DFT results

Within GFN1-xTB (tight binding), In3AlP2As2 [P3m1] is found to have a cell volume V of 203.1 Å³, a number of atoms in the cell of 8 and a volume per atom of 25.38 Å³.